With DFT-r2SCAN, we obtain for Ca1 Cu2 Ge2 (space group I4/mmm, tetragonal) an Im ε_inter at ħω = 0.5 eV of 24, an Im ε_inter at ħω = 0.75 eV of 20, an Im ε_inter at ħω = 1 eV of 12, an Im ε_inter at ħω = 1.25 eV of 9.8, an Im ε_inter at ħω = 1.5 eV of 8.1 and an Im ε_inter at ħω = 2 eV of 8.9.
Calculations on Ca1 Na1 P2 Pt2 (space group Pmc2_1, orthorhombic) with DFT-r2SCAN yield an Im ε_inter at ħω = 3 eV of 11 and an Im ε_inter at ħω = 5 eV of 6.2.
Calculations on Ag1 Nb2 S4 (space group P3m1, trigonal) with r2SCAN+rVV10 yield an Im ε_inter at ħω = 0.5 eV of 0.02, an Im ε_inter at ħω = 0.75 eV of 0.00, an Im ε_inter at ħω = 1 eV of 0.01, an Im ε_inter at ħω = 1.25 eV of 2.8, an Im ε_inter at ħω = 1.5 eV of 5.2 and an Im ε_inter at ħω = 2 eV of 5.0.
Calculations on Al5 Ca4 In1 Sr1 (space group P-6m2, hexagonal) with DFT-r2SCAN yield an Im ε_inter at ħω = 3 eV of 11 and an Im ε_inter at ħω = 5 eV of 4.3.
With DFT-r2SCAN, we obtain for Au2 Y1 Zn1 (space group R-3m, rhombohedral) an Im ε_inter at ħω = 0.5 eV of 52, an Im ε_inter at ħω = 0.75 eV of 26, an Im ε_inter at ħω = 1 eV of 16, an Im ε_inter at ħω = 1.25 eV of 14, an Im ε_inter at ħω = 1.5 eV of 13 and an Im ε_inter at ħω = 2 eV of 9.8.
Calculations on ordered Ba0.5Sr0.5Al2 (space group F-43m, cubic) with DFT-r2SCAN yield an Im ε_inter at ħω = 3 eV of 11 and an Im ε_inter at ħω = 5 eV of 4.9.
Calculations on Ag1 Ru2 Sc8 (space group Imm2, orthorhombic) with DFT-r2SCAN yield an Im ε_inter at ħω = 3 eV of 15 and an Im ε_inter at ħω = 5 eV of 6.2.
With DFT-r2SCAN, we obtain for CaRhZn (space group Pnma) an Im ε_inter at ħω = 0.5 eV of 46, an Im ε_inter at ħω = 0.75 eV of 34, an Im ε_inter at ħω = 1 eV of 29, an Im ε_inter at ħω = 1.25 eV of 26, an Im ε_inter at ħω = 1.5 eV of 23 and an Im ε_inter at ħω = 2 eV of 17.